Simulation summary

According to r²SCAN+rVV10, a HfO2(110) (Fm-3m) (distorted by relaxation)/Pt(110) (Fm-3m) stack, which rearranged (remark: an idealized interface; this method failed its lab check) has an inverse interface capacitance (electronic response only) of 0.9 m²/F and a frozen-ion interfacial contribution to the equivalent oxide thickness of 0.3 Å.
At the r²SCAN+rVV10 level, P63/mmc BN(0001) on Fm-3m Au(111) (remark: an idealized interface; this method failed its lab check) shows an inverse interface capacitance (electronic response only) of 2.4 m²/F and a frozen-ion interfacial contribution to the equivalent oxide thickness of 0.8 Å.
According to r²SCAN+rVV10, a LaOBr(001) (P4/nmm)/Mo(100) (Im-3m) stack (remark: carriers leaked into the film; an idealized interface; this method failed its lab check) has an inverse interface capacitance (electronic response only) of -3.0 m²/F and a frozen-ion interfacial contribution to the equivalent oxide thickness of -1.0 Å.
At the r²SCAN+rVV10 level, a HfO2(001) (P4_2/nmc) (distorted by relaxation)/MoO2(001) (P4_2/mnm) stack (remark: an idealized interface; this method failed its lab check) shows an inverse interface capacitance (electronic response only) of 4.2 m²/F and a frozen-ion interfacial contribution to the equivalent oxide thickness of 1.5 Å.